Calculated properties

a-ZrO2 with a crystalline Hf3ZrN4 metal gate, interfacial oxygen 7 nm⁻² by r2SCAN with HSE06 band edges (remark: a learned potential made the glass; doubtful) => hole barrier 3.652 eV
a-HfO2 with a crystalline Hf3TaN4 metal gate, interfacial oxygen 4.5 nm⁻² by r2SCAN with HSE06 band edges (remark: a learned potential made the glass; doubtful) => hole barrier 3.948 eV